Calculated properties

Formula & Space group & Theory & Remark & Net magnetic moment [μB/formula unit] \\
\hline
Zn$_{2}$MoO$_{5}$ & C2/m, monoclinic & r2SCAN & - & 0.00 \\
La2CoSnO6 & P21/c & PBE & - & 0.00 \\
Co$_{6}$In$_{5}$Al & Cmmm, orthorhombic & r²SCAN+rVV10 & another spin order may be lower & 4.47 \\
Zr$_{2}$Si$_{2}$AsS & P4/nmm, tetragonal & r2SCAN & - & 0.00 \\
TlMgMnCl$_{6}$ & P$\bar{3}$, trigonal & r²SCAN+U+rVV10 & - & 0.00 \\
Fe$_{3}$RhCo$_{2}$ & P4/mmm, tetragonal & HISS & - & 14.75 \\
VNiGa & P6$_{3}$/mmc, hexagonal & r2SCAN & - & 0.00 \\
KPuSnS$_{3}$ & P2$_{1}$/m, monoclinic & r²SCAN+rVV10 & - & 5.00 \\
BaMn(SO$_{4}$)$_{2}$ & R$\bar{3}$, rhombohedral & r²SCAN+U & - & 5.00 \\
BeSiO$_{3}$ & Ibam, orthorhombic & r2SCAN & - & 0.00 \\
KV$_{2}$O$_{4}$ & Pmmn, orthorhombic & r²SCAN+U & the magnetic order is undecided & 3.00 \\
Cs2CuMnI6 & I4/mmm & r2SCAN & - & 4.0 \\